Computed values

| formula | symmetry | case | method | remark | cleaving energy [J/m²] |
|---|---|---|---|---|---|
| WReS3Te | P21/m | sheet, 1 layer | r2SCAN+rVV10 | - | 0.37 |
| ScSbSe2Te | No. 160 | 2D slab, N = 2 layers | PBE+D3(BJ) | - | 0.57 |
| BN | No. 187 | 2D slab, N = 3 layers | DFT (LDA) | - | 0.16 |
| ordered Hf0.5Ti0.5S2 | No. 10 | 2D slab, N = 2 layers | PET-OMat-S+D3(BJ) (machine-learned potential) | - | 0.46 |
| SiSSe | No. 156 | 2D slab, N = 2 layers | optB86b-vdW | - | 0.37 |
| FeOCl-type ZrNBr | - | 2D slab, N = 2 layers | r2SCAN+D3(BJ) | - | 0.24 |
| epsilon-InSe | - | 2D slab, N = 2 layers | PET-OMAD-S+D3(BJ) (machine-learned potential) | - | 0.51 |
| MgAu2SiS4 | Pmn21 | sheet, 1 layer | optB86b-vdW | doubtful: it includes the strain energy of another functional's geometry | 0.41 |
| InS | No. 194 | 2D slab, N = 3 layers | vdW-DF-C09 | - | 0.39 |
| SnGeSb4Te8 | Cm | sheet, 1 layer | MACE-MPA-0+D3(BJ) (machine-learned potential) | - | 0.49 |
| ordered Sb2Se1.5Te1.5 | No. 31 | 2D slab, N = 2 layers | PBE+D3(BJ) | - | 0.60 |
| bulk Janus 3R-MoSSe | - | 2D slab, layer count 1 | PBE+D3(BJ) | - | 0.57 |